* tetragonal Sc2TiPt9 in P4/mmm: r2SCAN N(E_F) 0.55 per eV per atom